double perovskite Sr2NiMoO6 [I4/m] (gap: HSE06, wavelength: 248, period: 100, width: 30, height: 100) was studied in Meep, on r2SCAN+U with the gap of HSE06, where its extinction ratio of the wire grid at 248 nm equals 29.3 dB and its pass-axis transmittance of the wire grid at 248 nm equals 54 %.

Within r2SCAN meta-GGA, intermetallic ZrFe4Ag [F-43m] is found to have a spontaneous magnetization of 1.23 T and a spin polarization at the Fermi level of 16 %.